Simulation summary

## HoZrSb (space group I4/mmm)
r2SCAN+rVV10, from the Fermi surface results
average plasma frequency: 3.32 eV

## LaLi₂GeN₂ (space group P2₁/m)
r2SCAN+rVV10, from the Fermi surface results
average plasma frequency: 2.86 eV

## MoCoP (space group Pnma)
r2SCAN, from the Fermi surface results
average plasma frequency: 2.30 eV

## Li-Pb compound Li₅Pb₂ (space group R-3m)
r2SCAN, from the Fermi surface results
average plasma frequency: 4.29 eV

## cesium phosphide (CsP₂) (space group Cmcm)
r2SCAN+rVV10, from the Fermi surface results
average plasma frequency: 2.14 eV

## SnSiP (space group P-3m1)
r2SCAN, from the Fermi surface results
average plasma frequency: 4.68 eV

## K-Au compound KAu₅ (space group P6/mmm)
r2SCAN, from the Fermi surface results
average plasma frequency: 5.60 eV

## Zr3Te (space group I-4)
r2SCAN+rVV10, from the Fermi surface results
average plasma frequency: 1.40 eV

## hafnium aluminum silicide (Hf₄Al₁₁Si) (space group Pmmm)
r2SCAN+rVV10, from the Fermi surface results
average plasma frequency: 4.44 eV

## zirconium palladium arsenide (ZrPdAs) (space group Pnma)
r2SCAN, from the Fermi surface results
average plasma frequency: 2.45 eV

## scandium molybdenum carbide (ScMoC₂) (space group P6₃/mmc)
r2SCAN, from the Fermi surface results
average plasma frequency: 4.34 eV

## BaMgGa3 (space group I-4m2)
r2SCAN, from the Fermi surface results
average plasma frequency: 4.05 eV

## radium zirconium sulfide (RaZr₄S₈) (space group P2/m)
r2SCAN, from the Fermi surface results
average plasma frequency: 2.56 eV

## Ta₂BBr₂ (space group P-3m1)
r2SCAN+rVV10, from the Fermi surface results
average plasma frequency: 3.96 eV

## E-phase NiTiSi
r2SCAN, from the Fermi surface results
average plasma frequency: 1.02 eV

## tantalum molybdenum ruthenium boride (TaMoRu₄B₄) (space group P1)
PBE, from the Fermi surface results
average plasma frequency: 2.08 eV